Computed values

Zr₂CrRh [P4/mmm, no. 123]; r²SCAN; reflectance (450 nm) 48 %; reflectance (550 nm) 53 %; reflectance (633 nm) 61 %; reflectance (650 nm) 61 %
LaCuIn₂ [I4/mmm, no. 139]; r²SCAN; reflectance (450 nm) 59 %; reflectance (550 nm) 66 %; reflectance (633 nm) 68 %; reflectance (650 nm) 70 %